Computed values

orthorhombic ordered Ba2CuO2I0.5Cl0.5Br in Amm2, #38 was studied in PBEsol (remark: doubtful: it relaxed to a cell whose proportions differ from the given one's by over 8%), where its unit cell volume equals 638.0 Å³ and its number of atoms in the cell equals 28.

Within r2SCAN+U, monoclinic V2WO7 in P2_1/c, #14 is found to have a unit cell volume (40 atoms) of 425.2 Å³.

Within PBEsol, hexagonal PdPtP in P-62m, #189 is found to have a cell volume V (Z = 3) of 130.2 Å³ and a volume per atom of 14.47 Å³.

PNO2F6 in Cmmm was studied in PBEsol+D3 (remark: doubtful: it relaxed to a cell whose proportions differ from the given one's by over 8%), where its cell volume equals 219.9 Å³, its number of formula units Z equals 2 and its volume per atom equals 10.99 Å³.